Calculated properties

Compound & Symmetry & Case & Functional & Remark & Result \\
\hline
Y$_{2}$Rh$_{4}$AlGa$_{3}$ & Amm2, orthorhombic & - & PBEsol+DMFT & - & electronic heat capacity coefficient γ 12.54 mJ/(mol K²) \\
VRuIr$_{2}$ & Ama2, orthorhombic & - & DFT-r2SCAN & - & energy above hull 0.0 meV/atom; cohesive energy 6.74 eV/atom; states at Fermi level 0.75 per eV per atom; unenhanced Sommerfeld coefficient 7.08 mJ/(mol K²); density 16.31 g/cm³; formation energy with spin-orbit coupling -0.441 eV/atom \\
SrMgAg$_{2}$Au$_{4}$ & R$\bar{3}$m, rhombohedral & - & DFT-r2SCAN & - & energy above hull 97 meV/atom; cohesive energy 3.25 eV/atom; states at Fermi level 0.34 per eV per atom; unenhanced Sommerfeld coefficient 6.40 mJ/(mol K²); density 11.14 g/cm³; formation energy with spin-orbit coupling -0.374 eV/atom \\
Y$_{3}$Ge & P4$_{2}$/n, tetragonal & - & DFT-r2SCAN & - & energy above hull 46 meV/atom; cohesive energy 4.63 eV/atom; states at Fermi level 0.78 per eV per atom; unenhanced Sommerfeld coefficient 7.36 mJ/(mol K²); density 5.08 g/cm³ \\
Co$_{6}$Sn$_{5}$Al & Cmmm, orthorhombic & +2.4% biaxial strain parallel to (010) & PBEsol+DMFT & - & electronic heat capacity coefficient γ 73.94 mJ/(mol K²) \\
V13Mo3 & Amm2 & - & DFT-r2SCAN & - & energy above hull 9 meV/atom; cohesive energy 4.91 eV/atom; states at Fermi level 1.22 per eV per atom; unenhanced Sommerfeld coefficient 46.1 mJ/(mol K²); density 7.17 g/cm³ \\
BaDy$_{2}$S$_{4}$ & Pnma, orthorhombic & - & r2SCAN+rVV10 & - & isochoric heat capacity (50 K) 51.1 J/(mol K); isochoric heat capacity (100 K) 107.1 J/(mol K); isochoric heat capacity (200 K) 150.5 J/(mol K); isochoric heat capacity (298 K) 163.1 J/(mol K); isochoric heat capacity (600 K) 171.5 J/(mol K); isochoric heat capacity (1000 K) 173.6 J/(mol K) \\
melt-quenched amorphous (Ta$_{2}$O$_{5}$)$_{0.587}$(ZrO$_{2}$)$_{0.413}$ & - & - & r2SCAN+rVV10 & a learned potential made the glass & vibrational entropy at 300 K 2.39 k_B per atom; zero-point energy 71.1 meV/atom \\
1T-PdSe$_{2}$ & P$\bar{3}$m1, trigonal & - & PBEsol+DMFT & - & electronic heat capacity coefficient γ 3.096 mJ/(mol K²) \\
Ca5Ag4 & C2/m & - & DFT-r2SCAN & - & energy above hull 29 meV/atom; cohesive energy 2.69 eV/atom; states at Fermi level 0.61 per eV per atom; unenhanced Sommerfeld coefficient 13.05 mJ/(mol K²); density 4.06 g/cm³ \\
MnRh$_{5}$Ga$_{4}$ & P4/mmm, tetragonal & - & DFT-r2SCAN & - & energy above hull 30 meV/atom; cohesive energy 4.89 eV/atom; states at Fermi level 0.19 per eV per atom; unenhanced Sommerfeld coefficient 4.6 mJ/(mol K²); density 10.33 g/cm³ \\
MnFe$_{3}$As$_{4}$ & Pm, monoclinic & - & DFT-r2SCAN & - & energy above hull 38 meV/atom; cohesive energy 3.74 eV/atom; states at Fermi level 0.29 per eV per atom; unenhanced Sommerfeld coefficient 5.52 mJ/(mol K²); density 7.37 g/cm³ \\